Simulation summary

Compound  Symmetry  Method  Result
orthorhombic Ta₃NbPt₄  Fmm2  DFT-PBEsol  conventional cell volume 509.9 Å³; number of formula units Z 4; volume per atom 15.93 Å³
tetragonal Ba₅Mg  P4/mmm  DFT-PBEsol  conventional cell volume (Z = 1) 312.8 Å³; volume per atom 52.13 Å³
tetragonal Sr₂Cu₂InSi  P4mm  DFT (r2SCAN)  conventional cell volume (Z = 1) 144.0 Å³
rhombohedral Ba₂SeTe  R3̄m  DFT (r2SCAN)  conventional cell volume (hexagonal axes) 482.4 Å³; number of formula units Z 3